Calculated properties

Q: What does PBE give for sodium niobium oxide (R3m, No. 160)?
A: The cell volume (hexagonal axes, Z = 3) is 191.0 Å³.

Task: estimate the PBEsol result for GaScSi2O7 (C2, No. 5).
Answer: cell volume (22 atoms) 239.4 Å³

Q: What does SevenNet-l3i5 (machine-learned potential) give for tantalum dioxychloride (P4/mmm, No. 123)?
A: The unit cell volume is 75.94 Å³ and the number of atoms in the cell is 4.

Q: What does HSE06 give for CdZn4Se4Te (R3m)?
A: The volume of the conventional unit cell (hexagonal axes, 30 atoms) is 760.7 Å³.